| Crystal | Space group | Method | Result |
|---|---|---|---|
| ordered Ga0.5Al0.5P | Pmc2_1, no. 26 | PET-MAD-S 1.6+D3(BJ) (machine-learned potential) | conventional cell volume 161.2 Å³; number of atoms in the cell 8; volume per atom 20.15 Å³ |
| Sc2Se2Te | Immm, no. 71 | WC | unit cell volume 257.6 Å³; number of atoms in the cell 10 |
| HNiS2 | Pmn2_1, no. 31 | r²SCAN+D3(BJ) | unit cell volume (8 atoms) 113.9 Å³ |
| alpha-tungstic oxide | P4/ncc, no. 130 | PET-MAD-S 1.6 (machine-learned potential) | conventional cell volume 217.8 Å³; number of formula units Z 4 |
| Zn7S2Se2Te3 | R3m, no. 160 | DFT-PBEsol | unit cell volume (hexagonal axes) 997.7 Å³; number of atoms in the cell 42; volume per atom 23.75 Å³ |
| YZrN2 | R-3m | DFT (r2SCAN) | cell volume V (hexagonal axes, 12 atoms) 157.8 Å³ |
| BaFeRh3As3 | Cmme, no. 67 | DFT (r2SCAN) | unit cell volume (32 atoms) 608.6 Å³; volume per atom 19.02 Å³ |
| SiCl2F3I | Cmce | r²SCAN+rVV10 | cell volume 1234 Å³; number of atoms in the cell 56 |